According to r2SCAN+rVV10, PtP2(100) covered by NbAs(001) has a smallest cross-interface atomic separation of 2.44 angstrom.

According to r2SCAN+rVV10, InS(100) covered by AuZn(110), fit 2 has a smallest cross-interface atomic separation of 2.32 angstrom and an interfacial dipole shift of -0.647 eV.

According to r2SCAN+rVV10, Cu(110) covered by CuS(0001), fit 3 has a smallest cross-interface atomic separation of 2.18 angstrom.

According to r2SCAN+rVV10, P-6m2 WC(10-10) on R-3m KYS2(10-14), fit 2 has a smallest cross-interface atomic separation of 1.86 angstrom and an interfacial dipole shift of 1.72 eV.

At the r2SCAN+rVV10 level, AlGaAs2(100) [zincblende (110)] covered by ZrRh3(110) shows a smallest cross-interface atomic separation of 2.26 angstrom and an interfacial dipole shift of -0.10 eV.

At the r2SCAN+rVV10 level, Pm-3n Mo3Ge(110) on F-43m InP(110) shows a smallest cross-interface atomic separation of 2.39 angstrom and an interfacial dipole shift of -0.70 eV.

At the r2SCAN+rVV10 level, Pbam Ru5Si3(110) on Pnma SrH2(100) shows a smallest cross-interface atomic separation of 1.66 angstrom and an interfacial dipole shift of 1.56 eV.

At the r2SCAN+rVV10 level, SrP(10-10) covered by TiSi(210) shows a smallest cross-interface atomic separation of 2.28 angstrom and an interfacial dipole shift of 2.12 eV.

At the r2SCAN+rVV10 level, I4/m Ti5Te4(110) on Fm-3m NaH(100) shows a smallest cross-interface atomic separation of 1.90 angstrom and an interfacial dipole shift of 1.41 eV.

According to r2SCAN+rVV10, I4/mmm HfH2(101) on Pca21 ZrO2(100) has a smallest cross-interface atomic separation of 2.09 angstrom and an interfacial dipole shift of -0.506 eV.

According to r2SCAN+rVV10, Cu2ZnSnS4(100) covered by tetragonal HfO2(100) has a smallest cross-interface atomic separation of 1.69 angstrom.

According to r2SCAN+rVV10, R3m NiS(11-20) on P63mc MgTe(11-20) has a smallest cross-interface atomic separation of 2.44 angstrom.

At the r2SCAN+rVV10 level, V2O5(001) covered by Ni3B(001) shows a smallest cross-interface atomic separation of 1.80 angstrom and an interfacial dipole shift of -2.12 eV.

At the r2SCAN+rVV10 level, InP(100) covered by BiCuS2(001) shows a smallest cross-interface atomic separation of 2.20 angstrom.

At the r2SCAN+rVV10 level, Cu2SiS3(010) covered by YGa2(0001) shows a smallest cross-interface atomic separation of 2.67 angstrom and an interfacial dipole shift of -1.38 eV.

At the r2SCAN+rVV10 level, Ima2 Sr2In2O5(100) on Fm-3m HgF2(110) shows a smallest cross-interface atomic separation of 2.01 angstrom.

According to r2SCAN+rVV10, P63/mcm Ta5N6(10-10) on P4/nmm WO3(001) has a smallest cross-interface atomic separation of 1.96 angstrom and an interfacial dipole shift of -1.96 eV.

At the r2SCAN+rVV10 level, WS2(0001) covered by HoRh(111) shows a smallest cross-interface atomic separation of 2.32 angstrom and an interfacial dipole shift of -0.41 eV.

According to r2SCAN+rVV10, I4/mmm Mn2Au(001) on P-3m1 BaMg2As2(0001) has a smallest cross-interface atomic separation of 2.62 angstrom and an interfacial dipole shift of 1.52 eV.

At the r2SCAN+rVV10 level, KH(100) covered by hexagonal NbN(10-10), fit 2 shows a smallest cross-interface atomic separation of 2.96 angstrom and an interfacial dipole shift of 1.59 eV.

At the r2SCAN+rVV10 level, Fm-3m TiN(100) on Pnnm FeAs2(101) shows a smallest cross-interface atomic separation of 1.95 angstrom and an interfacial dipole shift of -1.75 eV.

At the r2SCAN+rVV10 level, SrSnO3(010) covered by FeNi(001) shows a smallest cross-interface atomic separation of 1.90 angstrom and an interfacial dipole shift of 0.851 eV.

According to r2SCAN+rVV10, CaSO4(100) covered by PtCoO2(01-12) has a smallest cross-interface atomic separation of 2.00 angstrom and an interfacial dipole shift of -0.0746 eV.

At the r2SCAN+rVV10 level, hexagonal CuAlO2(10-10) covered by Pt(100) shows a smallest cross-interface atomic separation of 2.27 angstrom and an interfacial dipole shift of 1.21 eV.

At the r2SCAN+rVV10 level, P6/mmm SrAg5(10-10) on I41md TaP(001) shows a smallest cross-interface atomic separation of 2.59 angstrom and a ΔΦ (film relative to the substrate) of -0.376 eV.

According to r2SCAN+rVV10, PbSe(100) covered by Ni3Se2(10-11) has a smallest cross-interface atomic separation of 2.46 angstrom.

At the r2SCAN+rVV10 level, BeSe(110) covered by Ta2N(10-10) shows a smallest cross-interface atomic separation of 1.62 angstrom and an interfacial dipole shift of 0.13 eV.

At the r2SCAN+rVV10 level, Na3As(0001) covered by Ni2In3(0001) shows a smallest cross-interface atomic separation of 2.78 angstrom and an interfacial dipole shift of 2.59 eV.

According to r2SCAN+rVV10, SnO2(101) covered by Cr2AlC(0001) has a smallest cross-interface atomic separation of 1.83 angstrom and an interfacial dipole shift of -1.15 eV.

At the r2SCAN+rVV10 level, AlTaO4(010) covered by YSi(010), fit 2 shows a smallest cross-interface atomic separation of 2.24 angstrom and an interfacial dipole shift of -0.536 eV.

At the r2SCAN+rVV10 level, Pnma Ni2Si(100) on Fm-3m Rb2SnCl6(100) shows a smallest cross-interface atomic separation of 2.37 angstrom and an interfacial dipole shift of 1.45 eV.

According to r2SCAN+rVV10, In2Si2O7(010) covered by Pd2Si(10-10) has a smallest cross-interface atomic separation of 1.65 angstrom and an interfacial dipole shift of 0.124 eV.